compound & symmetry & method & result \\
\hline
Mo2Al & Fm-3m & PET-OMat-S (machine-learned potential) & cell volume V 211.8 Å³; number of formula units Z 4 \\
Ni (nickel) & - & DFT-LDA & cell volume V (4 atoms) 40.09 Å³; volume per atom 10.02 Å³ \\
Ca₂Ga₃Sn & #8 & r²SCAN & cell volume V 274.6 Å³; number of atoms in the cell 12 \\
Ca₂Zr₂N₅ & #123 & r²SCAN & cell volume V 138.6 Å³; number of formula units Z 1; volume per atom 15.40 Å³ \\